Calculated properties

formula & symmetry & theory & result \\
\hline
Zr$_3$TiP$_2$Te$_4$ & Pm, No. 6 & rev-vdW-DF2 & conventional cell volume 246.3 Å³; number of formula units Z 1 \\
Li$_5$NpO$_6$ & C2/m, No. 12 & r²SCAN & conventional cell volume (Z = 2) 227.0 Å³ \\
Ge$_3$Pb$_8$C & P3m1, No. 156 & r²SCAN & conventional cell volume (Z = 1) 396.6 Å³ \\
Ba2CrSbO6 & R3m & r²SCAN & conventional cell volume (hexagonal axes, 60 atoms) 832.2 Å³ \\